compound, space group, method, cell volume V [Å³], number of formula units Z
monoclinic SnGe2Si3C2, Pm, DFT (PBEsol), 135.2, 1